Calculated properties

SrEuTl2 (space group P4/mmm) was studied in DFT-r2SCAN, where its DOS at EF with SOC equals 0.65 per eV per atom.